r2SCAN gives monoclinic Ce$_6$B$_2$C$_3$Br$_3$ [P2/m] an imaginary part of the interband dielectric function at 3 eV of 6.5 and an imaginary part of the interband dielectric function at 5 eV of 5.3. r2SCAN gives orthorhombic Pb$_2$ReTcO$_6$ [Imma] a ΔE$_f$ of -1.5 eV atom⁻¹. r2SCAN+rVV10 predicts that P3121 GaPO4(10-10) on Pbca HfO2(011) has a work of separation of 1.25 J m-2, a shortest film–substrate distance of 1.77 Å and an interface dipole potential of 1.06 eV. r2SCAN gives hexagonal Y$_2$FeIr$_3$ [P6$_3$/mmc] a D$_{calc}$ of 12.78 g/cm^3, a ΔE vs. competing phases of 28 meV per atom, an atomisation energy per atom of 6.46 eV atom⁻¹ and a DOS(E$_F$) of 0.60 per eV per atom. r2SCAN+rVV10 gives a (011)-oriented surface of monoclinic zinc diazide [P2$_1$/c] (terminated by N (out of 3 N), with N, N, 2 N (out of 3 N) and N beneath, from the bulk band edges) a VBM depth below vacuum of 7.4 eV. r2SCAN+U shifted to the HSE06 gap predicts that trigonal PbFeNpO$_6$ [P-31c] has a computed energy difference ΔE (absorption onset minus band gap) of 0.08 eV, a photon energy hν at the 10 per micron onset of direct absorption of 2.96 eV, an absorption coefficient at 589 nm from direct transitions of 2.4 per μm and a limiting efficiency of a 0.5-micrometre-thick solar cell based on the direct absorption spectrum of 19.0 %. r2SCAN predicts that a (010)-oriented surface of orthorhombic NpPt [Cmcm] (Np-terminated, with Pt beneath) has an out-of-plane displacement of outer neptunium atoms (positive away from the slab centre) of -0.04 Å. LDA gives orthorhombic CsCd$_2$ [Imma] a lowest optical-branch frequency at the BZ center (negative for an imaginary mode) of 31.48 cm⁻¹. r2SCAN gives triclinic CsNa$_3$TiO$_4$ [P-1] an elastic constant C$_{45}$ of 0.5 GPa, an elastic constant C$_{46}$ of -1.8 GPa and an elastic constant C$_{56}$ of -2.0 GPa. HSE06 gives Mg substituting for Er (Mg$_\text{Er}$) in monoclinic ErMoO$_4$F [P2$_1$/c] (remark: further charges may be stable; 4f levels left out) a transition level ε(0/-) measured from the VBM of 0.94 eV and a transition level ε(0/-) measured down from the CBM of 4.30 eV. r2SCAN gives tetragonal NaPrO$_2$ [I4$_1$/amd] (at 300 K) an a-axis lattice thermal conductivity of 6.4 W m-1 K-1, a b-direction phonon thermal conductivity k$_{ph}$ of 6.4 W m-1 K-1 and a κ$_L$ along c of 5.8 W m-1 K-1. r2SCAN+rVV10 shifted to the HSE06 gap gives monoclinic C$_{12}$H$_6$N$_2$S$_4$ [P2$_1$/c] a refractive index n at 46° from [100] (λ = 589 nm) of 2.15, a 589 nm refractive index for polarization 22° off the c-axis of 2.20 and a refractive index along the b axis at 589 nm of 3.32. r2SCAN predicts that SrMg2Ga2N4 [Cm] (remark: signs depend on the cell's orientation) has a piezoelectric modulus e$_{31}$ of -0.24 C/m2, a piezoelectric modulus e$_{32}$ of -0.30 C/m2, a piezoelectric modulus e$_{33}$ of 0.62 C/m2 and a piezoelectric modulus e$_{35}$ of -0.22 C/m2. PBEsol gives trigonal Ta$_3$Si$_5$C$_8$ [P3m1] a ΔE$_f$ of 0.0 eV atom⁻¹. r2SCAN shifted to the HSE06 gap predicts that Li7US6 [R3] has a refractive index at 589 nm (E ⊥ c) of 2.21 and a RI at 589 nm (along c) of 2.26. Meep, on r2SCAN with the gap of HSE06 gives tetragonal Cu$_2$MgO$_4$ [I4$_1$/a] a WGP ER (λ = 365 nm) of 33.5 dB and a transmission of the wire grid at 365 nm of 62 %.